At the r²SCAN+rVV10 level, C11H11N3O7 in P-1 shows a volume of the conventional unit cell of 602.2 Å³ and a number of formula units Z of 2.

According to rev-vdW-DF2, tetragonal Ba<sub>4</sub>CaTe<sub>5</sub> in I4/mmm has a conventional cell volume of 827.8 Å³ and a number of formula units Z of 2.

According to PET-OMAD-S+D3(BJ) (machine-learned potential), Ba2La4SO7 in R3m has a volume of the conventional unit cell (hexagonal axes) of 852.3 Å³, a number of atoms in the cell of 42 and a volume per atom of 20.29 Å³.

According to r²SCAN, tetragonal dichromium nitride in I4<sub>1</sub>/amd has a cell volume V of 111.9 Å³ and a number of atoms in the cell of 12.

At the HSE level, LaLuSeS in Cm shows a unit-cell volume of 189.2 Å³, a number of atoms in the cell of 8 and a volume per atom of 23.65 Å³.

At the PET-MAD-S 1.6 (machine-learned potential) level, Sn2PbP2 in P-4m2 shows a unit-cell volume of 125.8 Å³, a number of formula units Z of 1 and a volume per atom of 25.16 Å³.

According to r²SCAN+rVV10, orthorhombic Ba<sub>2</sub>S<sub>3</sub> in Ibam has a unit cell volume (20 atoms) of 690.4 Å³.

According to r²SCAN+rVV10, Sr3In2O5Cl2 in Cmc21 has a cell volume of 824.6 Å³ and a number of atoms in the cell of 48.